Compound; Symmetry; System; measured; Method; Remark; Result
LaCuOS (102)/CuInS2 (110); -; -; -; r2SCAN+rVV10 with HSE06 band edges; -; "valence band offset (film relative to the substrate) 0.203 eV; conduction band offset (film relative to the substrate) 1.87 eV"
KH3Se2O6; Pbcn; on the r2SCAN+rVV10 structure; optical gap 4.9 eV (single crystal, 298 K, approximate value, optical absorption edge); LC-ωPBE; -; calculated energy gap 11.7 eV
La3ReO8; Cmcm; -; -; r2SCAN; -; electron effective mass m* 2.90 m₀
CuAu-type copper indium sulfide; -; V_Cu; -; HSE06; -; "E(0/-) - E_VBM 0.06 eV; E_CBM - E(0/-) 1.13 eV"
LuCoGe; Pnma; -; -; r2SCAN; -; cell volume per atom 17 Å³/atom
NaTlF4; P3121; -; -; r2SCAN; -; energy separation between the two highest valence bands 0.00 eV
ScCm7Mo6O30; R-3; -; -; r2SCAN+U; the magnetic order is undecided; "maximum on-site magnetic moment 6.61 μ_B; saturation magnetization 0.15 T; energy gain of the FM state over the most stable alternative spin configuration -1 meV per magnetic atom"
ScCuIn2; I4/mmm; -; -; r2SCAN+rVV10; -; compression modulus 85 GPa
C19H14F3OP; P-1; -; -; r2SCAN + spin-orbit coupling; -; "spin splitting of the valence band 0.00 meV; k-linear spin-splitting coefficient of the valence band 0.00 eV Å; conduction-band spin splitting 0.00 meV; conduction-band spin-splitting constant α 0.00 eV Å"
MgTe0.938O0.062; P63mc; chemically disordered alloy; -; r2SCAN+rVV10; -; cell volume per atom 31 Å³/atom
CoH10As4O16; P-1; -; -; r2SCAN+U+rVV10; -; cell volume per atom 10 Å³/atom
TiNb2Rh3; P4/mmm; -; -; SevenNet-l3i5 (machine-learned potential); -; cell volume per atom 16 Å³/atom